Simulation summary

formula, space group, case, method, remark, result
tetragonal La2Ir3PtSb4 (lanthanum iridium platinum antimonide), "P-4m2, No. 115", -, r²SCAN, -, ΔH_f -0.81 eV per atom
orthorhombic Ce-Al compound Ce2Al7, "Imma, No. 74", -, r²SCAN, -, ΔH_f -0.35 eV per atom
Co2MnSi(111) on an InSe(0001) [P-6m2] substrate, -, -, r2SCAN+rVV10 with HSE06 band edges, this method failed a lab check: a barrier's change between two metals on one substrate, n-SBH 0.576 eV; p-SBH 0.525 eV
tetragonal Cu2MoSe4 (copper molybdenum selenide), "P-42m, No. 111", bromine atom occupying a selenium lattice site, r2SCAN+rVV10 with HSE06 band edges, further charges may be stable, N_unpaired (q = +1) 0.00; N_unpaired (q = 0) 1
monoclinic ordered CuInTe1.5S0.5, "C2, No. 5", -, r2SCAN+rVV10, -, average on-site harmonic force constant for copper 64 N/m; average on-site harmonic force constant for indium 120 N/m; average on-site harmonic force constant for tellurium 122 N/m; average on-site harmonic force constant for sulfur 134 N/m
monoclinic Ba2Sb2O5, "P2_1/c, No. 14", -, r²SCAN, -, m*_DOS (electrons) 0.64 m_0; electron effective density of states (Nc) at 300 K 1.3e+19 cm⁻³; energy offset of the second conduction band from the first 1.01 eV; hole eff. mass 1.9 m_0; hole DOS mass m_dh 3.8 m_0; effective DOS N_v (T = 300 K) 1.9e+20 cm⁻³
tetragonal SrGaAlTe4 (strontium gallium aluminum telluride), "P4/nbm, No. 125", -, Hartree-Fock, -, bulk modulus K 21 GPa
ZnPb4S2Se3, I-4m2, -, r²SCAN, -, cell volume per atom 33.6 Å3/atom